1. perovskite KMgF3 [Pm-3m], V on Mg's site: HSE06 (2+/+) level relative to the valence band maximum 2.02 eV, (2+/+) level's depth below the conduction band minimum 7.58 eV, (+/0) level relative to the valence band maximum 5.22 eV, (+/0) level's depth below the conduction band minimum 4.38 eV
2. SrGaTaO₅ [C2/c], Si-for-Ga substitution (SiGa): DD-RSH-CAM (remark: further charges may be stable) (+/0) level relative to the valence band maximum 6.12 eV, (+/0) level's depth below the conduction band minimum 0.69 eV
3. C6H6N4O3Pb [P-1], N vacancy, site 2i at 0.32 0.63 0.91: r2SCAN+rVV10 with HSE06 band edges (remark: further charges may be stable; Its formation energy is below zero at every Fermi level, so either the crystal takes up this defect in bulk, or a competing phase that would limit it isn't listed) (+/0) level relative to the valence band maximum 2.51 eV, (+/0) level's depth below the conduction band minimum 1.08 eV
4. orthorhombic Sr₂Si [Pnma], Al-for-Si substitution (AlSi): DD-RSH-CAM (+/0) level relative to the valence band maximum 0.15 eV, (+/0) level's depth below the conduction band minimum 0.61 eV, (0/-) level relative to the valence band maximum 0.49 eV, (0/-) level's depth below the conduction band minimum 0.27 eV
5. AlVO4 [P-1], interstitial O: HSE06 (3+/2+) level relative to the valence band maximum 0.25 eV, (3+/2+) level's depth below the conduction band minimum 4.47 eV, (2+/+) level relative to the valence band maximum 0.54 eV, (2+/+) level's depth below the conduction band minimum 4.18 eV, (+/0) level relative to the valence band maximum 1.25 eV, (+/0) level's depth below the conduction band minimum 3.46 eV
6. 2H-MoS₂ [P6₃/mmc], H in an interstitial position (Hᵢ): r2SCAN+rVV10 with HSE06 band edges (+/0) level relative to the valence band maximum 0.98 eV, (+/0) level's depth below the conduction band minimum 0.49 eV, (0/-) level relative to the valence band maximum 1.15 eV, (0/-) level's depth below the conduction band minimum 0.32 eV
7. m-HfO₂, complex of a Ca-for-Hf substitution and a Ba-for-Hf substitution (CaHf–BaHf): PBE0 (remark: the host may rearrange around Ba_Hf–Ca_Hf(-2)) (2-/4-) level relative to the valence band maximum 2.73 eV
8. L-SbOF, F-on-O antisite defect (FO): r2SCAN+rVV10 with HSE06 band edges (+/0) level relative to the valence band maximum 2.77 eV, (+/0) level's depth below the conduction band minimum 1.42 eV, (0/-) level relative to the valence band maximum 2.90 eV, (0/-) level's depth below the conduction band minimum 1.28 eV
9. La2ZnPdO6 [P21/c], Pd vacancy: r2SCAN with HSE06 band edges (remark: further charges may be stable) (2+/0) level relative to the valence band maximum 0.96 eV, (2+/0) level's depth below the conduction band minimum 1.97 eV, (0/4-) level relative to the valence band maximum 1.41 eV, (0/4-) level's depth below the conduction band minimum 1.53 eV
10. ordered Mg₀.₅Cd₀.₅Te [P4̄m2], Mg vacancy (VMg): r2SCAN+rVV10 with HSE06 band edges (remark: further charges may be stable) (-/2-) level relative to the valence band maximum 1.17 eV, (-/2-) level's depth below the conduction band minimum 1.20 eV
11. alpha-Si3N4 [P31c], interstitial Mg: r2SCAN with HSE06 band edges (remark: further charges may be stable) (2+/0) level relative to the valence band maximum 4.67 eV, (2+/0) level's depth below the conduction band minimum 1.46 eV
12. Zn2Ti3O8 [P4332], interstitial Ti: r2SCAN with HSE06 band edges (remark: further charges may be stable) (4+/3+) level relative to the valence band maximum 3.05 eV, (4+/3+) level's depth below the conduction band minimum 1.37 eV, (3+/2+) level relative to the valence band maximum 3.34 eV, (3+/2+) level's depth below the conduction band minimum 1.08 eV, (2+/+) level relative to the valence band maximum 4.20 eV
13. c-In₂O₃, complex of an O vacancy and a N-for-O substitution (VO–NO): HSE06 (remark: the host may rearrange around N_O–v_O(+4)) (4+/+) level relative to the valence band maximum 0.97 eV, (4+/+) level's depth below the conduction band minimum 1.64 eV
14. BaGeSi₃O₉ [P6̄c2], Ba vacancy (VBa): HSE06 (remark: further charges may be stable) (-/2-) level relative to the valence band maximum 0.96 eV, (-/2-) level's depth below the conduction band minimum 5.04 eV
15. CsTmZnTe₃ [Cmcm], Tm vacancy (VTm): r2SCAN+rVV10 with HSE06 band edges (remark: further charges may be stable; 4f levels left out) (+/-) level relative to the valence band maximum 0.52 eV, (+/-) level's depth below the conduction band minimum 1.57 eV, (2-/3-) level relative to the valence band maximum 1.16 eV, (2-/3-) level's depth below the conduction band minimum 0.93 eV
16. BiCuPdSe3 [P212121], F on Se's site, site 4a at 0.23 0.13 0.91: r2SCAN with HSE06 band edges (+/-) level relative to the valence band maximum 0.75 eV, (+/-) level's depth below the conduction band minimum 0.25 eV
17. K₇BaY₂B₁₅O₃₀ [R32], Be-for-B substitution (BeB), Wyckoff position 9d at (0.75, 0, 0): HSE06 (remark: further charges may be stable) (0/-) level relative to the valence band maximum 1.40 eV, (0/-) level's depth below the conduction band minimum 4.78 eV
18. Ag₂CdSiSe₃S [Cm], N-for-S substitution (NS): r2SCAN+rVV10 with HSE06 band edges (0/-) level relative to the valence band maximum 0.11 eV, (0/-) level's depth below the conduction band minimum 1.41 eV
19. Rb₂Li₂SiO₄ [P1̄], O vacancy (VO), Wyck. 2i, x/a = 0.23, y/b = 0.21, z/c = 0.9: DD-RSH-CAM (remark: further charges may be stable) (2+/+) level relative to the valence band maximum 4.51 eV, (2+/+) level's depth below the conduction band minimum 3.72 eV, (+/0) level relative to the valence band maximum 4.79 eV, (+/0) level's depth below the conduction band minimum 3.44 eV
20. β-Ga₂O₃, C-for-O substitution (CO), Wyck. 4i, x/a = 0.5, y/b = 0, z/c = 0.76: DD-RSH-CAM (remark: further charges may be stable) (0/-) level relative to the valence band maximum 4.76 eV, (0/-) level's depth below the conduction band minimum 0.97 eV
21. SrSi₇N₁₀ [Pc], Tb-for-Sr substitution (TbSr): r2SCAN with HSE06 band edges (remark: 4f levels left out) (2-/3-) level relative to the valence band maximum 4.57 eV, (2-/3-) level's depth below the conduction band minimum 0.76 eV
22. Zn₂BeO₃ [Imm2], Be self-interstitial (Beᵢ): r2SCAN with HSE06 band edges (remark: further charges may be stable) (2+/+) level relative to the valence band maximum 3.35 eV, (2+/+) level's depth below the conduction band minimum 0.22 eV, (+/0) level relative to the valence band maximum 3.52 eV, (+/0) level's depth below the conduction band minimum 0.06 eV
23. SrZr(PO₄)₂ [P1̄], La-for-Sr substitution (LaSr): HSE06 (remark: further charges may be stable) (+/0) level relative to the valence band maximum 5.41 eV, (+/0) level's depth below the conduction band minimum 0.69 eV
24. Ag₃Sn₂Si₃P₆ [I4̄3m], Ge-for-P substitution (GeP): r2SCAN with HSE06 band edges (0/-) level relative to the valence band maximum 0.02 eV, (0/-) level's depth below the conduction band minimum 0.49 eV